Calculated properties

| Crystal | Space group | Method | Result |
|---|---|---|---|
| AgSnF6 | P-1 | r2SCAN | unit cell volume 116.2 Å³; number of formula units Z 1 |
| wurtzite CdS | P63mc | PBE+D3(BJ) | unit cell volume 102.4 Å³; number of atoms in the cell 4; volume per atom 25.60 Å³ |
| Al4Cu3O12Tl | Im-3, cubic | r2SCAN | unit cell volume 361.2 Å³; number of formula units Z 2 |
| CaGaPt2Ti | I-4m2, tetragonal | HISS | unit cell volume (Z = 2) 190.5 Å³; volume per atom 19.05 Å³ |
| wakefieldite (yttrium orthovanadate) | - | HSEsol | unit cell volume 310.3 Å³; number of formula units Z 4 |
| Mg3CuGe2 | Pnma | r2SCAN | unit cell volume (24 atoms) 450.0 Å³ |
| niobium arsenide | I41md, tetragonal | PET-MAD-S 1.6+D3(BJ) (machine-learned potential) | unit cell volume 138.0 Å³; number of atoms in the cell 8 |
| AsLu2Te | P3m1, trigonal | r2SCAN | unit cell volume (Z = 4) 402.4 Å³ |